Simulation summary

VSe2 (R-3m) by r2SCAN+rVV10 -> net moment μ_net of the free-standing layer 1.06 μB per formula unit, monolayer thickness t (top to bottom atomic plane) 3.07 Å, lattice strain on going from bulk to free-standing monolayer 0.0 %, centre-to-centre layer separation in the crystal 6.30 Å, shortest interatomic distance between layers 3.77 Å